Calculated properties

When TlPaS₃ [R3̄] is calculated with r2SCAN+rVV10, the bulk over shear modulus is 3.38, the longitudinal sound speed is 2.67 km/s, the transverse sound speed is 1.23 km/s, the mean sound speed is 1.38 km/s, the Debye temperature is 133 K and the minimum lattice thermal conductivity is 0.30 W/(m K).
When HfSn2S6 [R-3] (at 1.5 GPa) is calculated with HSE06+D3(BJ), the lowest optical phonon at the zone centre (negative if imaginary) is 39.42 cm⁻¹.